chalcopyrite AgAlS$_2$ was studied in r²SCAN, where its band edge's slope at 300 K (conduction edge at a fixed lattice) equals -0.17 meV/K, its band edge's zero point shift (conduction edge at a fixed lattice) equals -51 meV and its band edge's shift at 300 K (conduction edge at a fixed lattice) equals -81 meV.
Within HSE, ZnY$_2$SiN$_4$ [I$\bar{4}$2m, tetragonal] is found to have a computed band gap of 1.91 eV.
P-type carriers in calcium rhodium germanide (CaRh$_2$Ge$_2$) [I4/mmm, tetragonal] was studied in HSE06 + spin-orbit coupling, where its Seebeck coefficient at 900 K (doping 1e+18 per cm³) equals 1 μV/K, its Seebeck coefficient at 900 K (doping 1e+19 per cm³) equals 1 μV/K, its Seebeck coefficient at 900 K (doping 1e+20 per cm³) equals 1 μV/K and its Seebeck coefficient at 900 K (doping 1e+21 per cm³) equals 0 μV/K.
Within r²SCAN+rVV10, Cs3RbAu2P2 [Pm] is found to have a mean Bader charge (Cs) of 0.71 e, a mean Bader charge (Rb) of 0.75 e, a mean Bader charge (Au) of -0.50 e and a mean Bader charge (P) of -0.94 e.
Within DFT-LDA, MgAl$_2$GeN$_4$ [I$\bar{4}$, tetragonal] (remark: doubtful: it includes the strain energy of another functional's geometry) is found to have a formation energy of -1.23 eV per atom.
calcium hafnium tin nitride (Ca$_3$HfSn$_2$N$_6$) [C2/m, monoclinic] was studied in DFT-LDA, where its computed band gap equals 1.52 eV.
Within r²SCAN, Zn$_3$In$_3$Ga$_8$ intermetallic [Immm, orthorhombic] is found to have a plasma frequency of 6.89 eV, a rms Fermi velocity of 9.70 ×10⁵ m/s, a resistivity times mean free path of 10.9 ×10⁻¹⁶ Ω m², a lowest plasma frequency of 6.28 eV, a highest plasma frequency of 7.90 eV and a resistivity times mean free path along best axis of 8.90 ×10⁻¹⁶ Ω m².
Mn at the Mg position in ordered Mg$_{0.5}$Cd$_{0.5}$O [R$\bar{3}$m, rhombohedral] (defect formation energy minimized over growth conditions) was studied in r²SCAN with HSE06 band edges, where its formation energy with Fermi level in mid gap equals -1.47 eV.
Within r²SCAN, CaRhZn$_4$ intermetallic [F$\bar{4}$3m, cubic] is found to have a field gradient Vzz (Ca) of 0.00 ×10²¹ V/m², a field gradient Vzz (Rh) of 0.00 ×10²¹ V/m², a field gradient Vzz (Zn) of -0.96 ×10²¹ V/m², a field gradient's asymmetry (Zn) of 0.00, a quadrupole coupling size (Zn) of 2.83 MHz and a highest NQR line (Zn) of 0.850 MHz.
barium strontium iron oxide (Ba$_2$SrFe$_2$O$_6$) [I4/mmm, tetragonal] was studied in r²SCAN+U, where its formation energy equals -2.51 eV per atom.
Y2SiO4Se [Pbcm] was studied in r²SCAN, where its bulk modulus equals 117 GPa.
scandium titanium zinc nitride (ScTi$_2$ZnN) [P4/mmm, tetragonal] was studied in r²SCAN, where its magnetic moment equals 0.00 μB per atom.